First-principles data

1. InSnI₃ (C2/m, no. 12): PBEsol unit cell volume (Z = 4) 779.2 Å³, volume per atom 38.96 Å³
2. ScPt₇P₂ (I4/mmm, no. 139): r2SCAN unit cell volume 311.0 Å³, number of formula units Z 2
3. La2Cu6P5 (I4/mmm): r2SCAN unit cell volume (Z = 2) 423.3 Å³, volume per atom 16.28 Å³
4. MgTe (F-43m, no. 216): HSE06+D3 unit cell volume (8 atoms) 256.7 Å³
5. ordered Sc₀.₈₇₅Ga₀.₁₂₅N (P4/mmm, no. 123): PBEsol unit cell volume 175.4 Å³, number of atoms in the cell 16, volume per atom 10.96 Å³
6. Rb2LiTlCl6 (Fm-3m): r²SCAN+rVV10 unit cell volume 1058 Å³, number of formula units Z 4, volume per atom 26.45 Å³
7. Mg2C (Fm-3m): r2SCAN unit cell volume (Z = 4) 158.7 Å³
8. NiVF₆ (R-3, no. 148): r²SCAN+U unit cell volume (hexagonal axes) 288.0 Å³, number of formula units Z 3
9. LaZnAl (Imm2, no. 44): PET-MAD-S 1.6 (machine-learned potential) unit cell volume (12 atoms) 277.9 Å³
10. SrTe (R3m, no. 160): r2SCAN unit cell volume (hexagonal axes, Z = 6) 457.9 Å³
11. Ba₂PbSnO₆ (Fm-3m, no. 225): LDA unit cell volume 574.4 Å³, number of formula units Z 4
12. Mg₃RuPd₂Sn₃ (P-62m, no. 189): PET-OMAD-S (machine-learned potential) unit cell volume (Z = 1) 162.8 Å³, volume per atom 18.09 Å³
13. Ru₂RhCo₄Ni (P4/mmm, no. 123): MACE-MPA-0 (machine-learned potential) unit cell volume (Z = 1) 97.78 Å³
14. YAsS₄ (P-1, no. 2): r²SCAN+D3(BJ) unit cell volume (Z = 2) 292.5 Å³
15. CdZnSSe (P3m1, no. 156): WC unit cell volume 93.69 Å³, number of atoms in the cell 4
16. Mo5Al (Cmmm): r²SCAN+SOC unit cell volume 185.2 Å³, number of atoms in the cell 12, volume per atom 15.43 Å³
17. BiTeCl (P63mc): LDA unit cell volume 183.7 Å³, number of formula units Z 2
18. BaSrHg2Sb2 (P-3m1): PET-MAD-S 1.6 (machine-learned potential) unit cell volume 192.1 Å³, number of atoms in the cell 6
19. CaPdGa (Pnma): r2SCAN unit cell volume (12 atoms) 241.6 Å³
20. Ca₂WMoO₆ (P2₁/c, no. 14): r²SCAN+U unit cell volume 243.0 Å³, number of formula units Z 2
21. W₂NbVS₈ (Pmm2, no. 25): vdW-DF-cx unit cell volume 213.4 Å³, number of atoms in the cell 12
22. La2TiN2S2 (I4/mmm): SevenNet-l3i5 (machine-learned potential) unit cell volume 249.3 Å³, number of formula units Z 2
23. CrMn₂GeN (I4/mcm, no. 140): r2SCAN unit cell volume 254.6 Å³, number of formula units Z 4
24. PdTaNbS₄Se₂ (Cm, no. 8): rVV10 unit cell volume 376.7 Å³, number of atoms in the cell 18, volume per atom 20.93 Å³
25. Zn₃S₂Se (P3m1, no. 156): PET-MAD-S 1.6+D3(BJ) (machine-learned potential) unit cell volume (12 atoms) 243.3 Å³
26. ordered Cd₀.₂Mg₀.₈S (P3m1, no. 156): PBEsol unit cell volume (20 atoms) 459.4 Å³
27. pyrochlore-type In₂Si₂O₇: r2SCAN unit cell volume (Z = 8) 839.0 Å³
28. MgTaRuIr (F-43m, no. 216): rSCAN unit cell volume (16 atoms) 242.5 Å³
29. Y₄Pd₃ (I-43d, no. 220): r2SCAN unit cell volume 674.0 Å³, number of formula units Z 4
30. TaZr₃Si₃Ge (Pm, no. 6): PBEsol unit cell volume (Z = 1) 135.4 Å³
31. MgHgO₂ (R-3m, no. 166): r²SCAN+rVV10 unit cell volume (hexagonal axes) 157.6 Å³, number of formula units Z 3
32. CdSnO₂ (P4mm, no. 99): LDA unit cell volume 64.91 Å³, number of formula units Z 1